Simulation summary

P1 S2 Zr2 (space group No. 166), I-for-S substitution (I_{S}), 1-in-14 replacement
functional: r²SCAN+SOC
density of states within about 0.4 eV of the Fermi level: 0.322 states/eV per atom

Rh, substitutional Mn impurity (Mn_{Rh}), 1-in-27 replacement
functional: DFT-r2SCAN
density of states within about 0.4 eV of the Fermi level: 1.293 states/eV per atom
spin polarisation near the Fermi level: 3.35 %
net spin moment of the cell: 0.449 μB
largest spin moment on one atom: 3.624 μB